1T-HfS$_2$ (P-3m1), T/K = 600 / r2SCAN+rVV10 / lattice thermal conductivity (k$_L$) 6.2 W/(m·K) / isotopically pure lattice thermal conductivity 6.2 W/(m·K) / κ$_{ph}$ with boundary scattering for 100 nm grains 3.9 W/(m·K) / lattice contribution to the thermal diffusivity 3.5 mm²/s / volumetric heat capacity at constant volume 1.80 MJ/(m³ K) / anharmonic linewidth/frequency (heat-capacity-weighted, %) 6.0
orthorhombic Zn$_2$GaO$_2$N (Cmc2$_1$), T/K = 600 / r2SCAN meta-GGA / κ$_L$,a 14 W/(m·K) / b-direction phonon thermal conductivity k$_{ph}$ 16 W/(m·K) / lattice thermal conductivity along the c axis 17 W/(m·K)
orthorhombic MgZn$_2$S$_3$ (Cmc2$_1$), T/K = 300 / r2SCAN meta-GGA / lattice thermal conductivity (k$_L$) 16 W/(m·K) / isotopically pure lattice thermal conductivity 16 W/(m·K) / κ$_{ph}$ with boundary scattering for 100 nm grains 5.7 W/(m·K) / lattice contribution to the thermal diffusivity 8.7 mm²/s / volumetric heat capacity at constant volume 1.80 MJ/(m³ K) / anharmonic linewidth/frequency (heat-capacity-weighted, %) 1.3
hexagonal LaSeF (P6$_3$/mmc), T/K = 600 / r2SCAN meta-GGA / lattice thermal conductivity (k$_L$) 2.4 W/(m·K) / isotopically pure lattice thermal conductivity 2.4 W/(m·K) / κ$_{ph}$ with boundary scattering for 100 nm grains 2.1 W/(m·K) / lattice contribution to the thermal diffusivity 1.2 mm²/s / volumetric heat capacity at constant volume 1.92 MJ/(m³ K) / anharmonic linewidth/frequency (heat-capacity-weighted, %) 3.3
triclinic SrZnNi(PO$_4$)$_2$ (P-1), T/K = 300 / r2SCAN+U / lattice thermal conductivity (k$_L$) 2.8 W/(m·K) / isotopically pure lattice thermal conductivity 2.8 W/(m·K) / κ$_{ph}$ with boundary scattering for 100 nm grains 2.0 W/(m·K) / lattice contribution to the thermal diffusivity 1.2 mm²/s / volumetric heat capacity at constant volume 2.41 MJ/(m³ K) / anharmonic linewidth/frequency (heat-capacity-weighted, %) 2.5
tetragonal BeZnSn$_2$As$_4$ (I-4), T/K = 300 / r2SCAN meta-GGA / lattice thermal conductivity (k$_L$) 18 W/(m·K) / isotopically pure lattice thermal conductivity 19 W/(m·K) / κ$_{ph}$ with boundary scattering for 100 nm grains 6.9 W/(m·K) / lattice contribution to the thermal diffusivity 12 mm²/s / volumetric heat capacity at constant volume 1.59 MJ/(m³ K) / anharmonic linewidth/frequency (heat-capacity-weighted, %) 0.44
orthorhombic HfO$_2$ (Pmn2$_1$), T/K = 600 / r2SCAN meta-GGA / lattice thermal conductivity (k$_L$) 6.3 W/(m·K) / isotopically pure lattice thermal conductivity 6.3 W/(m·K) / κ$_{ph}$ with boundary scattering for 100 nm grains 4.5 W/(m·K) / lattice contribution to the thermal diffusivity 1.8 mm²/s / volumetric heat capacity at constant volume 3.43 MJ/(m³ K) / anharmonic linewidth/frequency (heat-capacity-weighted, %) 4.4
monoclinic RbFeS$_2$ (C2/c), T/K = 600 / r2SCAN+rVV10 / lattice thermal conductivity (k$_L$) 1.0 W/(m·K) / isotopically pure lattice thermal conductivity 1.0 W/(m·K) / κ$_{ph}$ with boundary scattering for 100 nm grains 0.95 W/(m·K) / lattice contribution to the thermal diffusivity 0.65 mm²/s / volumetric heat capacity at constant volume 1.55 MJ/(m³ K) / anharmonic linewidth/frequency (heat-capacity-weighted, %) 6.5
BP3N6 (P21/c), at 600 K / r2SCAN meta-GGA / lattice thermal conductivity (k$_L$) 30 W/(m·K) / isotopically pure lattice thermal conductivity 30 W/(m·K) / κ$_{ph}$ with boundary scattering for 100 nm grains 15 W/(m·K) / lattice contribution to the thermal diffusivity 8.7 mm²/s / volumetric heat capacity at constant volume 3.41 MJ/(m³ K) / anharmonic linewidth/frequency (heat-capacity-weighted, %) 0.75
Na4CuAuAs2 (C2/m), at 300 K / r2SCAN meta-GGA / κ$_L$,a 1.5 W/(m·K) / b-direction phonon thermal conductivity k$_{ph}$ 1.3 W/(m·K) / lattice thermal conductivity along the c axis 1.7 W/(m·K)
NaCaIrH6 (F-43m), at 300 K / r2SCAN meta-GGA / lattice thermal conductivity (k$_L$) 8.7 W/(m·K) / isotopically pure lattice thermal conductivity 8.8 W/(m·K) / κ$_{ph}$ with boundary scattering for 100 nm grains 5.6 W/(m·K) / lattice contribution to the thermal diffusivity 4.4 mm²/s / volumetric heat capacity at constant volume 1.97 MJ/(m³ K)
Bi3ScS6 (R-3), at 300 K / r2SCAN+rVV10 / lattice thermal conductivity (k$_L$) 1.3 W/(m·K) / isotopically pure lattice thermal conductivity 1.3 W/(m·K) / κ$_{ph}$ with boundary scattering for 100 nm grains 1.0 W/(m·K) / lattice contribution to the thermal diffusivity 0.90 mm²/s / volumetric heat capacity at constant volume 1.49 MJ/(m³ K) / anharmonic linewidth/frequency (heat-capacity-weighted, %) 5.4